Holes in Ca2BiO2(AsO4) in Cmc21 was studied in HSE06 + spin-orbit coupling (remark: The holes are so heavy that they may hop rather than move in bands, which the calculation assumes), where its maximum PF/τ at 300 K equals 7.6 ×10¹⁰ W/(m K² s), its maximum PF/τ at 600 K equals 11 ×10¹⁰ W/(m K² s) and its maximum PF/τ at 900 K equals 11 ×10¹⁰ W/(m K² s).
Within HSE06 + spin-orbit coupling, holes in BaPt2P3 in P21/c is found to have a peak τ-scaled power factor σS²/τ at 300 K under the constraint abs(S) ≥ 100 μV K⁻¹ of 9.5 ×10¹⁰ W/(m K² s).